Simulation summary

r²SCAN+rVV10 predicts that K2TbYSe4 [P2/m] has a VB1–VB2 splitting of 0.00 eV.